Crystal, Space group, System, Functional, Remark, Result, lab value
Tc2PdPt8, C2/m, -, "r²SCAN, harmonic, at constant volume", -, harmonic heat capacity C_V at 298 K (r2SCAN) 264 J/(mol K), -
Mo6 O17 Tl1, P-3m1, -, r2SCAN meta-GGA, -, ΔE_hull 0.0 meV per atom; atomisation energy per atom 5.57 eV per atom; electronic DOS g(E_F) 0.11 per eV per atom; Sommerfeld parameter γ from the bare DOS at E_F 6.0 mJ/(mol K²); ρ 4.68 g/cm³; formation energy per atom including spin-orbit coupling -2.052 eV per atom, -
K3TaS4, Pnma, -, r²SCAN+rVV10, -, vibrational entropy at 50 K 47.2 J/(mol K); vibrational entropy at 100 K 120.8 J/(mol K); vibrational entropy at 200 K 228.0 J/(mol K); vibrational entropy at 298 K 299.2 J/(mol K); vibrational entropy at 600 K 432.8 J/(mol K); vibrational entropy at 1000 K 533.6 J/(mol K), -
Cs2 Cu1 F12 Ni3, R-3m, -, r²SCAN+U, -, ΔE_hull 0.0 meV per atom; electronic DOS g(E_F) 0.03 per eV per atom; Sommerfeld parameter γ from the bare DOS at E_F 1.1 mJ/(mol K²); ρ 4.63 g/cm³, -
Cs1 Eu1 S4 Si1, P212121, -, r²SCAN+rVV10, -, heat capacity C_v at 50 K 56.0 J/(mol K); heat capacity C_v at 100 K 100.8 J/(mol K); heat capacity C_v at 200 K 140.7 J/(mol K); heat capacity C_v at 298 K 156.1 J/(mol K); heat capacity C_v at 600 K 169.4 J/(mol K); heat capacity C_v at 1000 K 172.9 J/(mol K), -
BaNi3As3, Pm-3n, -, r2SCAN meta-GGA, -, ΔE_hull 65 meV per atom; atomisation energy per atom 4.08 eV per atom; electronic DOS g(E_F) 0.71 per eV per atom; Sommerfeld parameter γ from the bare DOS at E_F 11.76 mJ/(mol K²); ρ 6.51 g/cm³, -
As3 Ca2 Ge1 Rh4, P-4m2, -, r2SCAN meta-GGA, -, ΔE_hull 46 meV per atom; atomisation energy per atom 4.68 eV per atom; electronic DOS g(E_F) 0.40 per eV per atom; Sommerfeld parameter γ from the bare DOS at E_F 9.4 mJ/(mol K²); ρ 7.39 g/cm³, -
Ce2 Na3 Se6 Th1, C2/m, -, r²SCAN+rVV10, -, ΔE_hull 23 meV per atom; atomisation energy per atom 4.75 eV per atom; electronic DOS g(E_F) 0.62 per eV per atom; Sommerfeld parameter γ from the bare DOS at E_F 17.6 mJ/(mol K²); ρ 5.40 g/cm³; formation energy per atom including spin-orbit coupling -1.864 eV per atom, -
Ga3 Mg1 Zn1, P21/m, -, r2SCAN meta-GGA, -, ΔE_hull 87 meV per atom; atomisation energy per atom 2.35 eV per atom; electronic DOS g(E_F) 0.35 per eV per atom; Sommerfeld parameter γ from the bare DOS at E_F 4.10 mJ/(mol K²); ρ 5.57 g/cm³, -
SrLaCuS3, Pnma, -, r2SCAN meta-GGA, -, vibrational entropy at 50 K 21.0 J/(mol K); vibrational entropy at 100 K 69.0 J/(mol K); vibrational entropy at 200 K 148.2 J/(mol K); vibrational entropy at 298 K 202.2 J/(mol K); vibrational entropy at 600 K 303.6 J/(mol K); vibrational entropy at 1000 K 379.2 J/(mol K), -
B2 Ca1 O6 Sc1, R-3, -, r2SCAN meta-GGA, -, vibrational entropy at 50 K 9 J/(mol K); vibrational entropy at 100 K 41 J/(mol K); vibrational entropy at 200 K 114 J/(mol K); vibrational entropy at 298 K 175 J/(mol K); vibrational entropy at 600 K 312 J/(mol K); vibrational entropy at 1000 K 428 J/(mol K), -
Si0.42Al0.4Zr0.18O1.8 glass, -, -, r²SCAN+rVV10, a learned potential made the glass, vibrational entropy at 300 K 1.79 k_B per atom; zero-point energy (ZPE) 92.7 meV per atom, -
Sc4OsCl4, C2/c, -, r2SCAN meta-GGA, -, vibrational entropy at 50 K 18.9 J/(mol K); vibrational entropy at 100 K 79.2 J/(mol K); vibrational entropy at 200 K 193.5 J/(mol K); vibrational entropy at 298 K 273.6 J/(mol K); vibrational entropy at 600 K 424.8 J/(mol K); vibrational entropy at 1000 K 538.2 J/(mol K), -
Al1 Cu1, C2/m, -, r2SCAN meta-GGA, -, vibrational entropy at 50 K 3.8 J/(mol K); vibrational entropy at 100 K 16.0 J/(mol K); vibrational entropy at 200 K 39.8 J/(mol K); vibrational entropy at 298 K 57.0 J/(mol K); vibrational entropy at 600 K 90.2 J/(mol K); vibrational entropy at 1000 K 115.2 J/(mol K), -
inverse perovskite Ti3InC, -, -, r2SCAN meta-GGA, -, mean coefficient of linear thermal expansion at T = 300 K 6.972 10⁻⁶/K; macroscopic Grüneisen parameter at 300 K 1.395; heat capacity C_p at 300 K 108.10 J/(mol K); third-law entropy at 298.15 K 123.25 J/(mol K), -
magnesium metavanadate (MgV2O6), C2/c, -, r2SCAN meta-GGA, -, heat capacity C_v at 50 K 24.3 J/(mol K); heat capacity C_v at 100 K 68.4 J/(mol K); heat capacity C_v at 200 K 128.7 J/(mol K); heat capacity C_v at 298 K 160.2 J/(mol K); heat capacity C_v at 600 K 201.6 J/(mol K); heat capacity C_v at 1000 K 215.1 J/(mol K), MgV2O6 (C2/m): heat capacity = 156.35 J/(mol K) (298 K)
Hf1 N5 Ni1 Y3, P21/c, -, "PET-MAD, harmonic, on a structure that the potential relaxed and DFT didn't", -, "upper-to-lower edge frequency ratio of the lowest phonon band gap (machine-learning potential, 1 if no gap) 1.04; ZPE (MLIP) 61.9 meV per atom; vibrational entropy at 298 K from a machine-learning potential 200 J/(mol K)", -
Mo3Al2Ge4, C2, -, r2SCAN meta-GGA, -, ΔE_hull 6 meV per atom; atomisation energy per atom 4.62 eV per atom; electronic DOS g(E_F) 0.51 per eV per atom; Sommerfeld parameter γ from the bare DOS at E_F 10.89 mJ/(mol K²); ρ 7.81 g/cm³, -
Zr4InN, P2/m, -, r2SCAN meta-GGA, -, ΔE_hull 89 meV per atom; atomisation energy per atom 5.79 eV per atom; electronic DOS g(E_F) 0.56 per eV per atom; Sommerfeld parameter γ from the bare DOS at E_F 7.98 mJ/(mol K²); ρ 6.98 g/cm³, -
Co1 Rh3 Zr4, Pm, -, r2SCAN meta-GGA, -, ΔE_hull 42 meV per atom; atomisation energy per atom 6.17 eV per atom; electronic DOS g(E_F) 0.49 per eV per atom; Sommerfeld parameter γ from the bare DOS at E_F 9.28 mJ/(mol K²); ρ 8.61 g/cm³, -
niobium tetratelluride (NbTe4), P4/mcc, "+1.5% biaxial strain in the (100) plane, other dimensions held", PBEsol+DMFT, -, electronic specific heat coefficient 3.325 mJ/(mol K²), -
As2 Pt1 Si3, P1, -, r2SCAN meta-GGA, -, heat capacity C_v at 50 K 24.6 J/(mol K); heat capacity C_v at 100 K 64.2 J/(mol K); heat capacity C_v at 200 K 111.0 J/(mol K); heat capacity C_v at 298 K 129.6 J/(mol K); heat capacity C_v at 600 K 144.0 J/(mol K); heat capacity C_v at 1000 K 147.6 J/(mol K), -
Mo1 Se1 Te3 Zr1, P3m1, -, PBEsol+DMFT, -, electronic specific heat coefficient 2.544 mJ/(mol K²), -
LaPdPtSb2, P4/nmm, -, r2SCAN meta-GGA, -, ΔE_hull 3 meV per atom; atomisation energy per atom 4.75 eV per atom; electronic DOS g(E_F) 0.27 per eV per atom; Sommerfeld parameter γ from the bare DOS at E_F 3.25 mJ/(mol K²); ρ 9.87 g/cm³; formation energy per atom including spin-orbit coupling -0.975 eV per atom, -
Ti2NbGe, P4/mmm, -, r2SCAN meta-GGA, -, ΔE_hull 60 meV per atom; atomisation energy per atom 5.36 eV per atom; electronic DOS g(E_F) 0.62 per eV per atom; Sommerfeld parameter γ from the bare DOS at E_F 5.80 mJ/(mol K²); ρ 6.74 g/cm³, -
Co1 Pd1 Y3, C2/m, -, r2SCAN meta-GGA, -, ΔE_hull 96 meV per atom; atomisation energy per atom 4.56 eV per atom; electronic DOS g(E_F) 0.96 per eV per atom; Sommerfeld parameter γ from the bare DOS at E_F 11.35 mJ/(mol K²); ρ 6.08 g/cm³, -
Ag2 Al2 Ca1, P4/nmm, -, r2SCAN meta-GGA, -, ΔE_hull 53 meV per atom; atomisation energy per atom 3.25 eV per atom; electronic DOS g(E_F) 0.44 per eV per atom; Sommerfeld parameter γ from the bare DOS at E_F 5.25 mJ/(mol K²); ρ 4.99 g/cm³, -
Al1 Mg5 Ni6, Immm, -, r2SCAN meta-GGA, -, ΔE_hull 48 meV per atom; atomisation energy per atom 3.54 eV per atom; electronic DOS g(E_F) 0.34 per eV per atom; Sommerfeld parameter γ from the bare DOS at E_F 9.6 mJ/(mol K²); ρ 5.19 g/cm³, -
Ga2 Hf2 Ru1, P4/mbm, -, r2SCAN meta-GGA, -, ΔE_hull 45 meV per atom; atomisation energy per atom 5.56 eV per atom; electronic DOS g(E_F) 0.34 per eV per atom; Sommerfeld parameter γ from the bare DOS at E_F 3.95 mJ/(mol K²); ρ 11.69 g/cm³; formation energy per atom including spin-orbit coupling -0.620 eV per atom, -
dicobalt triselenide (Co2Se3), R-3c, -, r2SCAN meta-GGA, -, ΔE_hull 44 meV per atom; atomisation energy per atom 3.70 eV per atom; electronic DOS g(E_F) 0.21 per eV per atom; Sommerfeld parameter γ from the bare DOS at E_F 2.45 mJ/(mol K²); ρ 7.13 g/cm³, -
Ag1 Mg7 Pd2, P3m1, -, r2SCAN meta-GGA, -, ΔE_hull 98 meV per atom; atomisation energy per atom 2.58 eV per atom; electronic DOS g(E_F) 0.37 per eV per atom; Sommerfeld parameter γ from the bare DOS at E_F 8.8 mJ/(mol K²); ρ 4.03 g/cm³, -
SrLa3Sb3, P213, -, r²SCAN+rVV10, -, ΔE_hull 32 meV per atom; atomisation energy per atom 4.60 eV per atom; electronic DOS g(E_F) 0.65 per eV per atom; Sommerfeld parameter γ from the bare DOS at E_F 10.64 mJ/(mol K²); ρ 6.22 g/cm³; formation energy per atom including spin-orbit coupling -1.317 eV per atom, -